When electron carriers in SrIn₂Se₂S₂ in Cccm, orthorhombic is calculated with r²SCAN+SOC, the maximum power factor divided by relaxation time at 300 K is 12 ×10¹⁰ W/(m K² s), the maximum power factor divided by relaxation time at 600 K is 28 ×10¹⁰ W/(m K² s) and the maximum power factor divided by relaxation time at 900 K is 42 ×10¹⁰ W/(m K² s).

When Bi₆ZrO₁₂ in R3̄, rhombohedral is calculated with r2SCAN, the density is 8.78 g/cc, the E_compound − E_competing phases is 91 meV/atom, the cohesive energy Ec is 4.34 eV/atom and the N(EF) is 0.37 per eV per atom.

When the 193Ir Mössbauer spectrum of NiIr₂Ga₃ in P3̄m1, trigonal is calculated with r2SCAN, the site-averaged isomer shift δIS (rel. to Ir metal) is -0.66 mm/s.

When the (20-21) surface of Mn6Si2B in P-62m is calculated with r2SCAN, the surface energy γ is 1.95 J m-2.

We ran r2SCAN on K₃Nb₈O₂₁ in P6₃/mcm, hexagonal and found that its ρ × λ (worst axis) is 68.3 ×10⁻¹⁶ Ω m².

When SrRhIrSi₂ in I4̄m2, tetragonal is calculated with r2SCAN, the spectral position of the reflectivity minimum is 480 nm and the R at the reflectance dip is 36 %.

We ran r²SCAN+rVV10 on a CuAlSe₂(100) slab in P4₂/m, tetragonal (outermost layer a half layer of Cu, subsurface Se) and found that its occupied surface-state level above the bulk VBM is 0.10 eV and its directionally averaged tensile surface stress is 0.1 N/m.

When neutral interstitial helium (Heᵢ) in Cr₃N in P312, trigonal (supercell of 24 atoms) is calculated with PBEsol, the average DOS within approximately ±0.4 eV of the Fermi level is 0.855 states/eV per atom.

We ran HSE06+SOC on p-type transport in K₂ZrSi₃O₉ in P6₃/m, hexagonal (remark: The holes are so heavy that they may hop rather than move in bands, which the calculation assumes) and found that its maximum power factor divided by relaxation time at 300 K is 14 ×10¹⁰ W/(m K² s), its maximum power factor divided by relaxation time at 600 K is 20 ×10¹⁰ W/(m K² s) and its maximum power factor divided by relaxation time at 900 K is 22 ×10¹⁰ W/(m K² s).

We ran r²SCAN+rVV10 on CoTeI in Pmmn, orthorhombic and found that its ρ × λ (worst axis) is 166 ×10⁻¹⁶ Ω m².

When Al₀.₆₄Ge₀.₃₆O₁.₆₈ glass is calculated with r2SCAN (remark: a learned potential made the glass), the static dielectric constant is 8.849.

We ran r²SCAN+rVV10 on a cubic GaSb(110)/monoclinic As₂Te₃(201) stack and found that its interfacial work of separation is 0.276 J m-2, its minimum distance across the interface d_min is 2.84 Å and its interface dipole (ID) is 0.219 eV.

When SnTaS2 in P63/mmc is calculated with PBEsol+SOC, the unscreened plasma energy ħω_pl is 4.4 eV, the ⟨v_F²⟩^(1/2) is 0.67 ×10⁶ m/s, the ω_log is 12 meV, the ħω̄_2 is 18 meV, the λ⟨ω²⟩ is 170 meV² and the phonon energy at 50% of the integrated e-ph coupling strength λ is 12 meV.

When Y₂Pt₂Ga in C2/c, monoclinic is calculated with r2SCAN, the ⟨q_Bader⟩(Y) is 1.71 e, the ⟨q_Bader⟩(Pt) is -1.61 e and the ⟨q_Bader⟩(Ga) is -0.20 e.

When Pm-3m TmAu(110) on R-3c ScBO3(10-11) is calculated with r²SCAN+rVV10 with HSE06 band edges (remark: this method failed a lab check: a barrier's change between two metals on one substrate; 4f levels left out), the Schottky barrier to the conduction band is 1.11 eV and the Schottky barrier to the valence band is 5.21 eV.

When CuAl₂O₄ spinel is calculated with r2SCAN, the abs(CQ) for Al is 4.32 MHz, the frequency of the uppermost Al NQR line is 1.16 MHz, the electric field gradient Vzz at O is 5.20 ×10²¹ V/m², the O-site field-gradient asymmetry parameter is 0.00, the abs(CQ) for O is 3.22 MHz and the frequency of the uppermost O NQR line is 0.966 MHz.

We ran r2SCAN on Fe₂BeB₂ in P4/mbm, tetragonal and found that its net spin moment is 0.00 μ_B/atom.

When FePd₃Sb₈ in R3̄, rhombohedral is calculated with r2SCAN, the largest on-site spin moment (sphere-integrated) is 2.39 Bohr magnetons.

When ScInN₂ in Pmc2₁, orthorhombic is calculated with LDA (remark: doubtful: it includes the strain energy of another functional's geometry), the ΔEf is -1.05 eV/atom.

When Ge3P4 in P-43m is calculated with r²SCAN+rVV10, the ΔEf is 0.02 eV/atom.

We ran r²SCAN+rVV10 on LaY2ScBi4 in P2/m and found that its stiffness coefficient c11 is 102 GPa, its stiffness coefficient c12 is 30.5 GPa, its stiffness coefficient c13 is 43.6 GPa, its stiffness coefficient c22 is 102 GPa, its stiffness coefficient c23 is 43.8 GPa and its stiffness coefficient c33 is 89.0 GPa.

We ran r2SCAN on Mn2Fe5SiB2 in P4/mbm and found that its ρ × λ (worst axis) is 38.4 ×10⁻¹⁶ Ω m² and its current spin polarisation P is -14 %.

We ran r2SCAN on V₂RuGa in F4̄3m, cubic and found that its plasma energy is 2.65 eV, its Fermi velocity vF (rms) is 3.39 ×10⁵ m/s, its electrical resistivity times electron MFP is 24.6 ×10⁻¹⁶ Ω m² and its current spin polarisation P is -9 %.

We ran SG4 on ZrMoC2 in P63/mmc and found that its average volume per atom is 11.2 Å³/atom.

When Mg₅In₄Al in P4/mmm, tetragonal is calculated with r2SCAN, the stiffness coefficient c11 is 41.0 GPa, the stiffness coefficient c12 is 47.6 GPa, the stiffness coefficient c13 is 51.6 GPa, the stiffness coefficient c33 is 37.9 GPa, the stiffness coefficient c44 is 20.2 GPa and the stiffness coefficient c66 is 22.7 GPa.

When pyrochlore Y2Ti2O7 in Fd-3m is calculated with HSE06, the net spin moment is 0.00 μ_B/atom.

When spinel MgSc₂Se₄ in Fd3̄m, cubic is calculated with rev-vdW-DF2, the average volume per atom is 25.2 Å³/atom.

When La₂NTe in P4/nmm, tetragonal is calculated with r²SCAN+rVV10, the spectral position of the reflectivity minimum is 630 nm and the R at the reflectance dip is 14 %.

We ran r²SCAN+rVV10 on Ag₂In in C2/c, monoclinic and found that its average DOS within approximately ±0.4 eV of the Fermi level is 0.266 states/eV per atom.

We ran r2SCAN on RuIr6Cu in P4/mmm and found that its average volume per atom is 13.9 Å³/atom.

We ran PBEsol on AlGaN₂ in R3m, rhombohedral (ε_biax = -0.8% in the (0001) plane) and found that its average volume per atom is 10.8 Å³/atom.

When CaTiTeO₆ in P3̄1c, trigonal is calculated with r2SCAN, the maximum phonon frequency is 747 1/cm, the frequency of the uppermost LO branch as q → 0 is 747 1/cm, the phonon band centre is 391 1/cm, the TD derived from the average phonon frequency is 750 K, the width of the widest forbidden frequency range between phonon bands is 36 1/cm and the ZPE is 72.8 meV/atom.